Simulation summary

* monoclinic Fr2SiS4 (space group C2/m): r²SCAN+rVV10 distance to the next valence band 0.00 eV
* Sr2Pt4Sn3Bi (space group P-4m2): DFT-r2SCAN plasma frequency 4.41 eV, rms Fermi velocity 6.39 ×10⁵ m/s, resistivity times mean free path 17.0 ×10⁻¹⁶ Ω m², lowest plasma frequency 2.51 eV, highest plasma frequency 5.10 eV, resistivity times mean free path along best axis 12.4 ×10⁻¹⁶ Ω m²
* a-Si0.51Li0.33B0.16O1.42: r²SCAN+rVV10 (remark: a learned potential made the glass) harmonic heat capacity (100 K) 0.317 J/(g K), harmonic heat capacity (150 K) 0.501 J/(g K), harmonic heat capacity (200 K) 0.656 J/(g K), harmonic heat capacity (250 K) 0.784 J/(g K), harmonic heat capacity (300 K) 0.891 J/(g K), harmonic heat capacity (400 K) 1.05 J/(g K)
* MgV3O8 (space group Cm): r²SCAN+U shifted to the HSE06 gap refractive index at 589 nm (at 3° from c) 2.05, refractive index at 589 nm (along b) 2.94, refractive index at 589 nm (nearly perpendicular to the bc plane) 2.82
* K2TeOF4 (space group Cmcm): DFT-HSE06 calculated least direct gap 6.58 eV, calculated band gap with spin-orbit coupling 6.41 eV, calculated least direct gap with spin-orbit coupling 6.53 eV
* SrRu2Si2 (space group I4/mmm): PET-OMat-S (machine-learned potential) highest zone-centre vibration of the computed cell 393.8 cm⁻¹
* orthorhombic RbGd2CuTe4 (space group Cmcm): r²SCAN+rVV10 energy above hull 0.0 meV/atom, cohesive energy 4.29 eV/atom, density 6.28 g/cm³, formation energy with spin-orbit coupling -1.342 eV/atom
* RbLiMoO4 (space group Cc), electrons: r²SCAN with spin–orbit coupling (remark: The electrons are so heavy that they may hop rather than move in bands, which the calculation assumes) Seebeck coefficient at 900 K (doping 1e+18 per cm³) -842 μV/K, Seebeck coefficient at 900 K (doping 1e+19 per cm³) -644 μV/K, Seebeck coefficient at 900 K (doping 1e+20 per cm³) -445 μV/K, Seebeck coefficient at 900 K (doping 1e+21 per cm³) -246 μV/K
* CaSnS3 (space group Pnma): DFT-r2SCAN bulk modulus 55 GPa
* UHICl (space group R3m): r²SCAN+rVV10 mean Bader charge (U) 1.90 e, mean Bader charge (H) -0.60 e, mean Bader charge (I) -0.57 e, mean Bader charge (Cl) -0.72 e
* monoclinic AgAlTeSe (space group Cc): r²SCAN+rVV10 and r²SCAN (remark: signs depend on the cell's orientation) piezoelectric strain coefficient (d31) -0.8 pC/N, piezoelectric strain coefficient (d32) 0.9 pC/N, piezoelectric strain coefficient (d33) 0.0 pC/N, piezoelectric strain coefficient (d35) 1.4 pC/N
* rhombohedral Ag3RuCl6 (space group R3): r²SCAN+rVV10 density 4.87 g/cm³, energy above competing phases 18 meV/atom, cohesive energy 3.12 eV/atom
* orthorhombic LaCu6Al6 (space group Immm): DFT-r2SCAN calculated band gap 0.00 eV
* TaVPd6 (space group P4/mmm): r²SCAN with spin–orbit coupling magnetic anisotropy constant 0.45 MJ/m³, magnetic anisotropy energy 0.34 meV per magnetic atom
* tetragonal Y4Mg3Pd (space group P4/mmm): DFT-r2SCAN interband ε2 (3 eV) 8.9, interband ε2 (5 eV) 6.4
* monoclinic indium gallium zinc oxide (space group P2/m), zinc–vacancy defect pair (Zn_Ga–Vac_In), an ordered alloy: DFT-HSE06 (remark: Zn_Ga–v_In(0) can rearrange into a lower defect; the host may rearrange around Zn_Ga–v_In(0); Zn_Ga–v_In can rearrange into a lower defect) net spin moment (charge 0) 2 μB
* trigonal Mg2YAs2 (space group P-3m1): DFT-PBEsol volume 21.9 Å³/atom
* triclinic C10H8CoN6O4S2(111) slab (space group P-1), top layer H, then CHO, CN (out of CHN) and CHN, from the bulk band edges: DFT-HSE06 surface ionization energy 5.20 eV
* TiCoZn (space group Cmcm): DFT-r2SCAN log moment slope with log volume 12.0, hydrostatic bulk modulus 141 GPa
* monoclinic Zn3Ta2O8 (space group C2/c): the RPA on formation and cohesion (on r²SCAN's orbitals) cohesive energy by the RPA 5.44 eV per atom, formation energy by the RPA -2.435 eV per atom
* cubic Fe2WAl (space group Fm-3m): DFT-r2SCAN volume 12.8 Å³/atom
* LaBO3 (space group Pnma): DFT-r2SCAN bulk modulus 113 GPa
* orthorhombic C4H5NO2S2 (space group P212121): DFT-r2SCAN r2SCAN gap without the coupling 3.14 eV
* tetragonal CdIn2GeAs4 (space group I-42m), at 300 K: r²SCAN+rVV10 cubic forces at classical thermal displacements percent of harmonic 18, four phonon percent of heat carrying phonons scattering 16, tunnelling percent of conductivity 1